Simulation summary

According to r2SCAN shifted to the HSE06 gap, F6MgNb (C2/m) has a computed absorption threshold measured from the band-gap energy of 0.06 eV, an optical absorption edge at 10 μm⁻¹ (direct transitions only) of 8.02 eV, an α_dir(589 nm) of 0.00 per μm and an ideal solar cell efficiency η (thickness L = 0.5 μm, direct absorption) of 3.3 %. According to HSE06+BSE, ordered Mg0.75Zn0.25O (Cmmm) (pressure: 4 GPa) has an index of refraction at 589 nm (excitons included) of 1.899. At the MACE-MPA-0 (machine-learned potential) level, Ca2PdSn3 (Cm) (remark: without LO-TO splitting) shows a highest-frequency Γ mode without LO–TO splitting of 160 1/cm. According to r2SCAN+rVV10, F2O2S (Fmm2) has a cell volume per atom of 13.6 A^3/atom. According to r²SCAN, the (110) surface of Heusler NbCo2Al (Fm-3m) (8.3 Å film) has an electronic DOS in a window of about ±0.2 eV centered on the Fermi energy of 0.561 states/eV per atom, a spin polarisation in the vicinity of the Fermi level of -9.84 % and a largest atomic spin magnetic moment of 1.125 μ_B. At the r²SCAN level, V5Zn (Cmmm) (remark: without LO-TO splitting) shows a highest-frequency Γ mode without LO–TO splitting of 308 1/cm. At the r2SCAN+rVV10 level, Rb2PtAs2S6 (P-3) shows a per-atom electron population of the occupied As(4p) states of 2.8, a per-atom electron population of the occupied S(3p) states of 4.6 and an occupied S 3p band centre relative to the VBM of -2.84 eV. According to r²SCAN, Ga2Pt8V (C2/m) has a magnitude of ms(V) with SOC of 1.24 μ_B. At the r²SCAN level, Al4Au3InSr2 (P-4m2) shows a reflectance trough wavelength of 740 nm and a reflectance at the dip of 58 %. At the r²SCAN level, Ge3Ni12V (P4/mmm) (remark: metallic, and in good metals electrons carry most of the heat) shows a Pugh's ratio B/G of 2.16, a longitudinal wave speed cL of 6.22 km s⁻¹, a transverse elastic wave velocity vt of 3.33 km s⁻¹, an average acoustic velocity of 3.72 km s⁻¹, a Debye temp. of 498 K and a theoretical minimum κL of 1.5 W/mK. According to r²SCAN, Ag3Ca3P (Cmcm) has an imaginary part of the dielectric constant due to interband transitions at 3 eV of 5.6 and an imaginary part of the dielectric constant due to interband transitions at 5 eV of 4.8. According to r²SCAN, B4DyW (Pbam) (remark: 4f levels left out) has a ΔE_hull of 0.0 meV/atom, a theoretical density of 10.21 g/cc and a SOC-corrected formation energy of -0.644 eV atom⁻¹.